Simulation summary

r²SCAN run on BaPbF6 (R-3) finished: r²SCAN energy gap without spin-orbit interaction = 4.04 eV